Na2CoGeO4 [No. 7]; r2SCAN+U; field gradient Vzz (Co): -0.84 ×10²¹ V/m²; field gradient's asymmetry (Co): 0.79; quadrupole coupling size (Co): 8.54 MHz; highest NQR line (Co): 1.71 MHz; field gradient Vzz (Ge): -0.71 ×10²¹ V/m²; field gradient's asymmetry (Ge): 0.40
Zr5Nb [No. 65]; r²SCAN; field gradient Vzz (Nb): 5.16 ×10²¹ V/m²; field gradient's asymmetry (Nb): 0.04; quadrupole coupling size (Nb): 39.9 MHz; highest NQR line (Nb): 6.65 MHz